DFT results

| formula | space group | theory | remark | result |
|---|---|---|---|---|
| Sc5FeZn4 | #123 | r²SCAN | - | unit-cell volume 177.4 Å³; number of formula units Z 1 |
| Zr2FeGaC | P4/mmm | HISS | not the ground state | unit-cell volume (Z = 1) 79.97 Å³; volume per atom 15.99 Å³ |
| K2NaLiZn2Te4 | C222 | r²SCAN+D3(BJ)-ATM | - | unit-cell volume 586.2 Å³; number of formula units Z 2; volume per atom 29.31 Å³ |
| Hf3CN2 | #71 | PBEsol | - | unit-cell volume (Z = 2) 139.5 Å³ |